{"compound": "In₆LaNi₃", "space_group": "Pmmn", "system": "(010)-oriented surface, outermost layer Ni, subsurface half a plane of In, half a plane of In and LaNiIn₂", "method": "DFT-r2SCAN", "E_vac − E_F [eV]": 3.9}
{"compound": "Fe3Zn", "space_group": "Fm-3m", "system": "(111) surface", "method": "DFT-r2SCAN", "E_vac − E_F [eV]": 4.1}
{"compound": "Nb₃Pd", "space_group": "Pm3̄n", "system": "(221)-oriented surface", "method": "DFT-r2SCAN", "E_vac − E_F [eV]": 3.9}
{"compound": "V2GeC", "space_group": "P63/mmc", "system": "(10-11) surface, ending in Ge over V and C", "method": "DFT-r2SCAN", "E_vac − E_F [eV]": 4.0}
{"compound": "Ge₂STe₃Y₆", "space_group": "C2/m", "system": "(100)-oriented surface, outermost layer Y, subsurface TeS", "method": "r²SCAN+rVV10", "E_vac − E_F [eV]": 2.6}
{"compound": "CsCl-type RuSi", "space_group": "Pm-3m", "system": "(111) surface, ending in half a plane of Ru over Si", "method": "DFT-r2SCAN", "E_vac − E_F [eV]": 4.7}
{"compound": "TiMo7", "space_group": "P4/mmm", "system": "(113) surface", "method": "DFT-r2SCAN", "E_vac − E_F [eV]": 4.2}
{"compound": "LaMgZn₂", "space_group": "Fm3̄m", "system": "(100)-oriented surface, outermost layer 2 Zn, subsurface LaMg", "method": "DFT-r2SCAN", "E_vac − E_F [eV]": 4.0}